Computed values

| crystal | symmetry | method | melting point by a universal potential [K] | heat of fusion by a universal potential [kJ/mol] | change of volume on melting by a universal potential [%] | measured |
|---|---|---|---|---|---|---|
| Ga2Sc5Sb2 | #64 | PET-OMat, by thermodynamic integration | 1601 | 202.5 | 4.0 | - |
| Al5Pd6 | #71 | PET-MAD, by thermodynamic integration | 1073 | 81 | -0.2 | - |
| ε-SnCu3 | #59 | PET-MAD, by thermodynamic integration | 823 | 37.2 | 5.9 | SnCu3 (Cmcm): melting point = 700 °C (approximate, after solid-state transition at 676 C) |
| Al9Pd3Sm | #155 | PET-OMat, by thermodynamic integration | 1030 | 204 | -0.4 | - |
| RhSc2 | #140 | PET-OMat, by thermodynamic integration | 977 | 19.5 | 0.6 | - |
| Ni3Si | P63/mmc | PET-OMat, by thermodynamic integration | 1229 | 40.8 | 4.1 | Ni3Si (phase not stated): melting point = 1170 °C (after solid-state transformation at 1035 C) |
| GaCu2Ca2 | #71 | PET-MAD, by thermodynamic integration | 798 | 48.0 | 5.7 | - |